Computed values

[HSE06] MgZnRh2N2 in P4/mmm: cell volume (6 atoms) = 71.59 Å³